DFT results

Within r2SCAN+U+rVV10, AgFe2Cl8 [C2/m] is found to have a conventional cell volume of 567.2 Å³ and a number of formula units Z of 2. Within r2SCAN+rVV10, Au3Zn3Ga4 [Im-3m] is found to have a conventional cell volume (40 atoms) of 703.6 Å³. double perovskite Ba2InTaO6 was studied in HSE06, where its conventional cell volume equals 569.6 Å³ and its number of atoms in the cell equals 40. Within PBE, Te [Pm-3m] is found to have a conventional cell volume of 32.71 Å³ and a number of atoms in the cell of 1. Within PBEsol, Si3GeO8 [C2] is found to have a conventional cell volume of 352.7 Å³ and a number of formula units Z of 2. Cd3Zn2STe4 [Cm] was studied in optB88-vdW, where its conventional cell volume equals 631.0 Å³ and its number of formula units Z equals 2. Within r2SCAN+U, NiRh3SbO8 [R-3m] is found to have a conventional cell volume (hexagonal axes) of 454.4 Å³ and a number of formula units Z of 3. LuSeO3F [P-1] was studied in r²SCAN, where its conventional cell volume (Z = 2) equals 186.5 Å³ and its volume per atom equals 15.54 Å³. GeSi2 [I-4m2] was studied in r²SCAN, where its conventional cell volume equals 250.7 Å³ and its number of formula units Z equals 4. K2CuSb [Cmcm] was studied in r2SCAN+rVV10, where its conventional cell volume equals 506.7 Å³, its number of atoms in the cell equals 16 and its volume per atom equals 31.67 Å³. K3LuSi3O9 [Pmn21] was studied in r²SCAN, where its conventional cell volume equals 1016 Å³, its number of formula units Z equals 4 and its volume per atom equals 15.87 Å³. CaLu2O4 [Fd-3m] was studied in r²SCAN, where its conventional cell volume equals 837.8 Å³ and its number of formula units Z equals 8. AgCdHgGaTe4 [I-4] was studied in HSE06, where its conventional cell volume (16 atoms) equals 529.5 Å³. Cu3(SeO3)2Cl2 [C2/m] was studied in r2SCAN+rVV10, where its conventional cell volume equals 390.0 Å³ and its number of atoms in the cell equals 26. RbGeCl3 [P21/m] was studied in r²SCAN, where its conventional cell volume (Z = 2) equals 310.3 Å³. Within TPSS, Zr10AlPb6Sn [P-31m] is found to have a conventional cell volume (18 atoms) of 405.0 Å³. K2Ag4S3 [C2/m] was studied in r2SCAN+rVV10, where its conventional cell volume (36 atoms) equals 803.5 Å³. Y3MoRu4 [P4/mmm] was studied in PBEsol, where its conventional cell volume (8 atoms) equals 141.6 Å³. Within r²SCAN, La2YC6 [C2/m] is found to have a conventional cell volume (18 atoms) of 288.2 Å³. Within PBE, Ta2NbP3 [P-6] is found to have a conventional cell volume (Z = 1) of 108.4 Å³. Within r²SCAN, LiYBr2 [P63/mmc] is found to have a conventional cell volume of 183.6 Å³, a number of formula units Z of 2 and a volume per atom of 22.95 Å³. Within r²SCAN, Cu5Ge [P-62m] is found to have a conventional cell volume of 72.06 Å³ and a number of formula units Z of 1. Within PBEsol, LiCaMg2 [P4/mmm] is found to have a conventional cell volume of 100.8 Å³ and a number of formula units Z of 1. Cu2Ga2Se7Cl8 [C2/c] was studied in r2SCAN+rVV10, where its conventional cell volume equals 2060 Å³ and its number of formula units Z equals 4.